Computed values

Task: estimate the DFT-r2SCAN result for LaRu in No. 194.
Answer: unscreened free-electron (Drude) plasma energy 5.06 eV, lowest of the three principal unscreened plasma energies 3.14 eV, lowest bulk plasmon energy 10.80 eV, fraction of incident sunlight absorbed by an opaque specimen 44 %, fraction of daylight transmitted by a 10-nm-thick film 18 % and spectral width of the hyperbolic regime 0.00 eV

Q: What does DFT-HSE06 give for Ba on Au's site in AgAuIn2O4 in P-6m2?
A: The transition level ε(+1/0) measured from the VBM is 0.66 eV and the transition level ε(+1/0) measured down from the CBM is 0.07 eV.

Task: estimate the r2SCAN+rVV10 result for NbP(001) with a NbIr(101) overlayer.
Answer: d_min (film–substrate) 2.67 Å

Task: estimate the DFT-r2SCAN result for ScHfZn4 in No. 47.
Answer: unscreened free-electron (Drude) plasma energy 4.76 eV, lowest of the three principal unscreened plasma energies 3.98 eV, lowest bulk plasmon energy 14.89 eV, plasmonic quality factor −ε1/ε2 at 633 nm 0.36, fraction of incident sunlight absorbed by an opaque specimen 43 % and fraction of daylight transmitted by a 10-nm-thick film 38 %

Task: estimate the DFT-PBEsol result for the (11-20) SnHgS2 surface in No. 164 (7.3 Å film) (remark: doubtful: the gap is so narrow that the bands may be crossed or inverted).
Answer: computed minimum direct band gap 0.059 eV

Q: What does DFT-r2SCAN give for the 119Sn Mössbauer effect in Y8Sn5P in No. 82?
A: The average Mössbauer isomer shift (IS) referenced to CaSnO3 or SnO2 is 1.83 mm/s.

Q: What does DFT-HSE06 give for LiBC2O4F2 in No. 63?
A: The computed band-gap energy is 5.6 eV.

Task: estimate the DFT-r2SCAN result for Hf2WB6 in P6/mmm.
Answer: formation energy per atom -0.7 eV/atom

Task: estimate the DFT-HSE06 result for AgGaCr4S8 in No. 216.
Answer: computed direct band gap 1.81 eV

Q: What does DFT-r2SCAN give for Ca2Co2RhIr2B4 in Fmmm?
A: The second-order elastic constant C11 is 363 GPa, the second-order elastic constant C12 is 97.6 GPa, the second-order elastic constant C13 is 117 GPa, the second-order elastic constant C22 is 244 GPa, the second-order elastic constant C23 is 141 GPa and the second-order elastic constant C33 is 352 GPa.

Q: What does DFT-r2SCAN give for Rb3KBi2O5 in No. 8?
A: The me* (DOS) is 3.3 m0, the CB effective density of states at 300 K is 1.5e+20 cm⁻³, the E_CB2 − E_CB1 is 0.53 eV, the effective hole mass is 9.9 m0, the m*_DOS,h is 7.6 m0 and the effective density of states at the valence band edge at 300 K is 5.2e+20 cm⁻³.

Task: estimate the DFT-r2SCAN result for Ca2MgPt2In3 in No. 8.
Answer: atomic volume 23 Å^3/atom